Computed values

L12 TiIr3 in Pm-3m, #221 / r²SCAN / heat of formation -0.78 eV atom⁻¹
rhombohedral lithium yttrium selenide (LiYSe2) in R-3m, #166 / LDA / calculated band gap 1.22 eV